LDA run on O6SnSr2Ti [I4/m] finished: volume of the conventional unit cell = 243.7 Å³, number of formula units Z = 2
r2SCAN run on Ag2Mn3S6 [C2/m] finished: conventional cell volume = 413.6 Å³, number of formula units Z = 2
r²SCAN+rVV10 run on Sc4Sb3S [Cmmm] finished: unit cell volume (Z = 2) = 372.0 Å³
LAK run on NaK2TlBr4 [Cmmm] finished: unit-cell volume (16 atoms) = 540.6 Å³
r2SCAN run on Co8Zn3Ge5 [Pm-3m] finished: unit cell volume = 185.9 Å³, number of atoms in the cell = 16
PBEsol run on O7Sb2Zn2 [C2/m] finished: unit cell volume (22 atoms) = 315.6 Å³
optB86b-vdW run on Cu3Au-type HfPt3 finished: unit cell volume = 64.42 Å³, number of formula units Z = 1
MACE-MPA-0 (machine-learned potential) run on Ni3PtY4 [P4/mmm] finished: cell volume V = 161.0 Å³, number of formula units Z = 1
LDA run on 1T-PtSe2 [P-3m1] finished: cell volume V = 57.74 Å³, number of formula units Z = 1
r²SCAN+D3(BJ) run on Ag2CdS2Se2Sn [C2] finished: cell volume V = 411.5 Å³, number of formula units Z = 2
LDA run on AlGa2N3 [P3m1] finished: unit cell volume (Z = 1) = 65.25 Å³, volume per atom = 10.88 Å³
PBEsol run on Ta6V7 [R-3m] finished: conventional cell volume (hexagonal axes) = 595.1 Å³, number of atoms in the cell = 39, volume per atom = 15.26 Å³